CaSnTeO6 [Pna2_1] by r2SCAN+rVV10 → unit-cell volume (36 atoms) 441.7 Å³, volume per atom 12.27 Å³